Computed values

Task: estimate the SOGGA result for AgLiO (F-43m).
Answer: softest optical mode frequency at q = 0 (negative if unstable) 90.22 cm-1

Q: What does DFT-PBEsol give for C2SiTi (P-4m2)?
A: The softest optical mode frequency at q = 0 (negative if unstable) is 256.0 cm-1.

Q: What does r2SCAN+D3(BJ) give for CdGa2Te4 (R-3m) (on the lattice of MgGa2Te4)?
A: The softest optical mode frequency at q = 0 (negative if unstable) is 13.61 cm-1.

Task: estimate the DFT-PBEsol result for Ge2LaRu2Sr (P4mm).
Answer: softest optical mode frequency at q = 0 (negative if unstable) 98.95 cm-1, phonon-limited basal-plane resistivity at 300 K 83.15 μΩ cm, c-axis electron-phonon resistivity at 300 K 51.25 μΩ cm, dimensionless electron–phonon coupling λel-ph 0.396 and conduction-electron mean free path at 300 K 3.108 nm

Q: What does r2SCAN+D3(BJ) give for PtSTe3Ti (P3m1) (in the unit cell of PtPdTe3S)?
A: The softest optical mode frequency at q = 0 (negative if unstable) is 37.80 cm-1.

Task: estimate the DFT-HSE06 result for PtRh3Sr2 (R-3m).
Answer: softest optical mode frequency at q = 0 (negative if unstable) 100.7 cm-1

Q: What does DFT-r2SCAN give for Mg3Ga2O6 (R3m)?
A: The softest optical mode frequency at q = 0 (negative if unstable) is 65.73 cm-1.

Q: What does DFT-r2SCAN give for As4GeMg2Si (I-4)?
A: The softest optical mode frequency at q = 0 (negative if unstable) is 81.32 cm-1.